Within HSE06 with spin–orbit coupling, tetragonal barium hafnium sulfide (Ba$_{6}$Hf$_{5}$S$_{16}$) (I4/mmm, no. 139) is found to have a undoped conductivity over relaxation time (a, 900 K) of 0.0047 ×10¹⁸ per Ω m s.